## K2NaCoH6 [Fm-3m]
DFT-r2SCAN results
frequency of the uppermost H NQR line: 0.056 MHz

## Co3Ge7 [Im-3m]
DFT-r2SCAN results
CIE L*: 81
CIE 1976 a* coordinate: -3
CIE 1976 b* coordinate: 3
CIE 1976 a,b chroma: 4

## EuIrGa2 [Cmcm]
DFT-r2SCAN results
density of states at the Fermi energy: 0.76 per eV per atom

## Ag2AlBS4 [I-4], +1.5% biaxial strain in the (001) plane
DFT-r2SCAN results
strain energy per atom: 2.032 meV/atom
mean in-plane stress σ∥ (positive = tensile): 1.133 GPa

## Mg3Al2Si3O12 [Ia-3d], Si vacancy (V_Si)
r2SCAN with HSE06 band edges results
remark: further charges may be stable
zero-phonon line (ZPL) for electron capture at q = 0: 3.76 eV
relaxation energy for electron capture in charge state 0: 3.72 eV
⟨ħω⟩ (e⁻ capture, initial q = 0): 68 meV
Huang–Rhys factor (lower bound) for electron capture in the 0 charge state: 54.7
classical electron capture barrier ΔEb (initial charge 0): 0.00 eV

## Ag3CrO4F [P-43m]
DFT-r2SCAN results
elastic constant C11: 82.2 GPa
elastic constant C12: 73.5 GPa
elastic constant C44: 8.0 GPa

## Ba2Se3 [C2/m]
r2SCAN+rVV10 results
isochoric specific heat capacity (298 K): 0.238 kJ/(kg K)

## BN, Ru_i migration, zinc-blende, charge state +2
RPA+ on r2SCAN's orbitals results
remark: this method missed its lab check
three-dimensional diffusion barrier: 3.61 eV